First-principles data

When CsCdCuSe2 (Cmme) is calculated with PET-OMat-S (machine-learned potential), the conventional cell volume is 625.7 Å³, the number of atoms in the cell is 20 and the volume per atom is 31.29 Å³. We ran PET-MAD-S 1.6 (machine-learned potential) on ZrTiZn (No. 107) and found that its cell volume V (Z = 2) is 109.6 Å³. We ran DFT-r2SCAN on V4GeSn3 (Amm2) and found that its unit-cell volume is 310.2 Å³ and its number of formula units Z is 2. When NaGaGe (No. 194) is calculated with DFT-r2SCAN, the cell volume is 140.5 Å³, the number of atoms in the cell is 6 and the volume per atom is 23.41 Å³. We ran r²SCAN+rVV10 on HgSn2As2 (No. 166) and found that its cell volume (hexagonal axes, Z = 3) is 380.6 Å³. We ran DFT-r2SCAN on Ni2Ge (No. 189) and found that its unit cell volume (9 atoms) is 105.0 Å³. When AuBr3 (No. 2) is calculated with PBEsol+D3(BJ), the unit cell volume is 220.4 Å³, the number of atoms in the cell is 8 and the volume per atom is 27.56 Å³. We ran AM05 on ordered Ta0.5Nb0.5MoP2 (No. 156) and found that its unit cell volume (8 atoms) is 117.6 Å³. When In2SbAlN4 (No. 82) is calculated with DFT-PBEsol, the volume of the unit cell (16 atoms) is 236.4 Å³. When MnTiO3 (Pnma) is calculated with r²SCAN+U, the unit cell volume (20 atoms) is 206.8 Å³. When Ir8Ge (No. 139) is calculated with DFT-PBEsol, the conventional cell volume is 255.1 Å³ and the number of atoms in the cell is 18. When Pt7Sb (No. 225) is calculated with PET-OMat-S (machine-learned potential), the unit cell volume is 519.7 Å³ and the number of formula units Z is 4. When Co24Ni5 (No. 217) is calculated with DFT-r2SCAN, the cell volume (58 atoms) is 629.9 Å³ and the volume per atom is 10.86 Å³. When NbHf3O8 (No. 10) is calculated with DFT-r2SCAN, the unit cell volume (12 atoms) is 147.4 Å³. We ran PET-OMAD-S (machine-learned potential) on Zr3N2O3 (No. 63) and found that its unit cell volume is 450.8 Å³ and its number of atoms in the cell is 32. When CaNiIn2O5 (Pbam) is calculated with r²SCAN+U, the conventional cell volume (Z = 4) is 430.9 Å³.